Computed values

When orthorhombic RhCu2Al4 (space group Cmmm) is calculated with PET-OMat-S (machine-learned potential), the shear modulus (VRH average) is 76.75 GPa, the aggregate Young's modulus Y (VRH) is 191.0 GPa, the Poisson's ratio (Hill) is 0.244, the longitudinal wave velocity of the polycrystalline aggregate is 6.418 km s⁻¹, the transverse elastic wave velocity in the polycrystal is 3.732 km s⁻¹ and the Debye temperature (elastic) is 505.0 K.
When N incorporated on the Se sublattice in monoclinic Ca5SeS4 (space group C2/m) is calculated with r2SCAN with HSE06 band edges, the ZPL energy for electron capture by the 0 charge state is 2.01 eV, the lattice relaxation energy for electron capture by the 0 charge state is 0.87 eV, the mean phonon energy of the q → q − 1 electron-capture transition with q = 0 is 27 meV, the Huang–Rhys factor (lower bound) for electron capture in the 0 charge state is 32.3, the classical NMP barrier (e⁻ capture, initial charge state 0) is 0.38 eV and the emission peak energy for radiative electron capture in charge state 0 is 1.14 eV.
We ran r2SCAN on tetragonal Zr2Fe5SnB2 (space group P4/mbm) and found that its shear modulus μ is 64 GPa and its tensile modulus is 168 GPa.
We ran r2SCAN on the (111) surface of Ag3SeF8 (space group C222) (ending in F over Ag and, on the other side, ending in F over F) and found that its mean direction-averaged surface stress (tensile positive) is -0.1 N/m.
We ran r2SCAN on orthorhombic Y4PdTe (space group Pnma) and found that its calculated E_g^SOC is 0.00 eV.
We ran r2SCAN on Mg2TaN3 (space group C2/c) and found that its average vibrational frequency of the magnesium atoms is 320 cm⁻¹, its average vibrational frequency of the tantalum atoms is 182 cm⁻¹ and its average vibrational frequency of the nitrogen atoms is 545 cm⁻¹.
We ran the study of a defect (r2SCAN, against HSE06's band edges) on interstitial H in orthorhombic CuHgSeBr (space group Pmma) and found that its energy of formation of the defect with the Fermi energy at the gap centre, in the growth limit that favours it is 1.43 eV.
We ran r2SCAN on cubic Ra2PmRuO6 (space group Fm-3m) and found that its enthalpy of formation is -2.62 eV per atom.
When monoclinic Rb2SnSbH (space group P2_1/m) is calculated with r2SCAN, the r2SCAN gap without SOC is 0.71 eV.
We ran r2SCAN+rVV10 on a CuS2(100)/BeS(110) stack and found that its minimum distance across the interface d_min is 2.23 angstrom and its interfacial dipole shift is -0.497 eV.
We ran LDA on As incorporated on the S sublattice (next to 1 Ti and 2 Zr) in a sheet of Zr3TiS8 (1 in every 24 substituted) and found that its work function φ is 6.44 eV.
We ran r2SCAN on orthorhombic barium gallate (BaGa2O4) (space group Cmc2_1) (remark: signs depend on the cell's orientation) and found that its Pockels coefficient r42 is 1.91 pm/V, its Pockels coefficient r23 is 1.86 pm/V, its Pockels coefficient r33 is -1.86 pm/V, its Pockels coefficient r13 is 0.58 pm/V and its Pockels coefficient r51 is 0.54 pm/V.
When orthorhombic Ni6Zn5Ge (space group Cmmm) is calculated with r2SCAN, the perceptual lightness L* is 77, the a* is 0.00, the b* value is 12 and the colour coordinate C* (CIELAB) is 12.
We ran r2SCAN+rVV10 with HSE06 band edges on Y incorporated on the Sr sublattice in rock salt strontium monosulfide (growth conditions most conducive to defect formation) (remark: further charges may be stable) and found that its formation energy for E_F in the middle of the band gap is -1.07 eV.
We ran PBEsol on CrWPt8Pd2 (space group Fmmm) and found that its magnetic moment per atom is 0.12 Bohr magnetons per atom.
We ran r2SCAN+U on the (001) facet of triclinic Cs2Ni(NO3)4 (space group P-1) (O termination above O and CsN) and found that its mean tensile surface stress (τ_11 + τ_22)/2 is 0.0 N/m.
We ran r2SCAN+rVV10 on C6H16GeI2P2 (space group P-1) and found that its distance to the convex hull is 24 meV atom⁻¹, its cohesive energy per atom is 3.84 eV per atom, its density is 2.39 g/cc and its ΔE_f with SOC is -0.219 eV per atom.
When tetragonal La3As2O7Br (space group P4_2/mnm) is calculated with r2SCAN, the VB1–VB2 splitting is 0.22 eV.
We ran r2SCAN shifted to the HSE06 gap on tetragonal Na5CuO4 (space group P4/nmm) and found that its calculated offset of the absorption onset above the band gap is 0.70 eV, its photon energy hν at the 10 per micron onset of direct absorption is 3.07 eV, its α_dir(589 nm) is 0.00 per μm and its ideal solar cell efficiency η (thickness L = 0.5 μm, direct absorption) is 5.5 %.
We ran HSE06 on the (10-12) surface of ZnMnSnF6 (space group P-31c) (ending in 2 F over F, from the bulk band edges) and found that its valence band maximum below the vacuum level is 6.56 eV.
When monoclinic platinum monogermanide (PtGe) (space group C2/m) is calculated with r2SCAN, the volume-normalised absorption cross-section of a small spherical particle in water over 400–700 nm is 15 μm²/μm³ and the volume-normalised absorption cross-section of a small spherical particle in water over 700–1350 nm is 4.6 μm²/μm³.
We ran r2SCAN on O on N's site next to O on N's site in beta-Si3N4 (space group P63/m) (remark: the host may rearrange around O_N–O_N(-2)) and found that its metastable (2-/-) charge transition level above the VBM is 3.38 eV.
When monoclinic Mn3Sb(PO4)4 (space group Cm) is calculated with r2SCAN+U, the PDOS(E_F) of manganese 3d orbitals per eV per atom of Mn is 0.54, the PDOS(E_F) of antimony 5s orbitals per eV per atom of Sb is 0.016, the PDOS(E_F) of antimony 5p orbitals per eV per atom of Sb is 0.008, the PDOS(E_F) of phosphorus 3p orbitals per eV per atom of P is 0.007 and the PDOS(E_F) of oxygen 2p orbitals per eV per atom of O is 0.070.
We ran PBEsol on Ru3Ni2 (space group Cmmm) and found that its lowest q = 0 optical phonon frequency ν_opt (minus sign if imaginary) is 105.8 cm⁻¹.